Simulation summary

According to r2SCAN, Na5TlO4 (space group Pmmn, #59) has a volume of the conventional unit cell of 313.0 Å³, a number of atoms in the cell of 20 and a volume per atom of 15.65 Å³.
At the r2SCAN level, Ti3Cu4Al2 (space group I4/mmm, #139) shows a unit cell volume of 251.3 Å³ and a number of atoms in the cell of 18.